Compound & Space group & System & Theory & Remark & Result \\
\hline
Mo2TiSe4S2 & P3m1, No. 156 & - & r2SCAN+rVV10 & - & interband imaginary permittivity ε″ at 3 eV 13; interband imaginary permittivity ε″ at 5 eV 12 \\
Ag4SiO4 & P42/n, No. 86 & free carriers (electrons) & r2SCAN with spin–orbit coupling & The undoped crystal's own electrons and holes change the coefficient by 10 μV/K or more up to 10¹⁸ per cm³ at 900 K, and the second set's often at heavier doping and lower temperature too. Those values hang on the gap, and on giving electrons and holes the same relaxation time. r2SCAN usually makes a gap too narrow. HSE06 gives these bands a gap of 1.84 eV & S at carrier concentration 1e+18 cm⁻³ and T = 300 K -474 uV/K; S at carrier concentration 1e+19 cm⁻³ and T = 300 K -279 uV/K; S at carrier concentration 1e+20 cm⁻³ and T = 300 K -110 uV/K; S at carrier concentration 1e+21 cm⁻³ and T = 300 K -29 uV/K \\